First-principles data

formula	space group	theory	formation energy [eV per atom]
CaAgZn₂	R3̄m	r2SCAN	-0.19